First-principles data

formula  symmetry  theory  result
CdCsSb  P4/nmm, No. 129  r2SCAN  unit cell volume 222.8 Å³; number of formula units Z 2
Sr2V2O7  C2/m  r2SCAN  unit cell volume (Z = 2) 363.8 Å³
B3FeTi  Cmcm, No. 63  r2SCAN  conventional cell volume 167.4 Å³; number of formula units Z 4
TaN  P63/mmc  r2SCAN-L  volume of the unit cell 86.78 Å³; number of atoms in the cell 8
BiGe4Te5  Immm, No. 71  r2SCAN+rVV10  volume of the unit cell (Z = 2) 553.0 Å³; volume per atom 27.65 Å³
In2GaAlP4  Pmm2  GFN1-xTB (tight binding)  unit cell volume (8 atoms) 190.7 Å³
Al3In4P7  R3m, No. 160  PET-MAD-S 1.6 (machine-learned potential)  unit cell volume (hexagonal axes, Z = 3) 983.7 Å³; volume per atom 23.42 Å³
ilmenite-type CaO3Sn  -  PBE  conventional cell volume (hexagonal axes) 414.4 Å³; number of formula units Z 6
Ag2Ti  P6/mmm, No. 191  r2SCAN  cell volume V 50.80 Å³; number of formula units Z 1; volume per atom 16.93 Å³
CaO4Sr  P4/mmm, No. 123  r2SCAN  unit cell volume 77.82 Å³; number of formula units Z 1; volume per atom 12.97 Å³
Cr7IrO32Ta8  P-1, No. 2  r2SCAN+U  conventional cell volume (Z = 1) 517.4 Å³; volume per atom 10.78 Å³
GaInO8V2  C2/m, No. 12  PET-OMAD-S (machine-learned potential)  unit cell volume 300.9 Å³; number of formula units Z 2; volume per atom 12.54 Å³